{"formula": "CrVMoNbC2", "sg": "#99", "xc": "HSEsol", "bulk elastic modulus [GPa]": 303}
{"formula": "Pd2PtCo", "sg": "#119", "xc": "EAM (force field)", "bulk elastic modulus [GPa]": 249}
{"formula": "Au4MgCa3", "sg": "#123", "xc": "r²SCAN", "bulk elastic modulus [GPa]": 62}
{"formula": "TaV2WB2", "sg": "Amm2", "xc": "r²SCAN", "bulk elastic modulus [GPa]": 276}
{"formula": "NbCu2CsTe4", "sg": "#33", "xc": "r2SCAN+rVV10", "bulk elastic modulus [GPa]": 21}
{"formula": "NiCo3U4", "sg": "#25", "xc": "r²SCAN", "bulk elastic modulus [GPa]": 152}
{"formula": "Sr2InF7", "sg": "P21/c", "xc": "r²SCAN", "bulk elastic modulus [GPa]": 74}
{"formula": "MnK2As2O7", "sg": "#113", "xc": "r2SCAN+U", "bulk elastic modulus [GPa]": 43}
{"formula": "natisite-type TiLi2GeO5", "xc": "r²SCAN", "bulk elastic modulus [GPa]": 103}
{"formula": "Au3Cu2Ta", "sg": "#123", "xc": "r²SCAN", "bulk elastic modulus [GPa]": 173}
{"formula": "PbBaF4", "sg": "#123", "xc": "PET-MAD-S 1.6 (machine-learned potential)", "bulk elastic modulus [GPa]": 68}
{"formula": "Ga5Zn3Ba4", "sg": "#187", "xc": "r²SCAN", "bulk elastic modulus [GPa]": 38}